Co1 N1 (space group F-43m, No. 216), 12 GPa by HISS (remark: without LO-TO splitting) → highest optical phonon frequency at Γ 733 1/cm
Ba1 Cd1 Se4 Ti1 (space group P2_1/m, No. 11) by SevenNet-0 (machine-learned potential) (remark: without LO-TO splitting) → highest optical phonon frequency at Γ 335 1/cm